We ran HSE on CaVIrGe$_{2}$ (No. 119) (remark: another spin order may be lower) and found that its total spin moment per formula unit is 1.65 μB.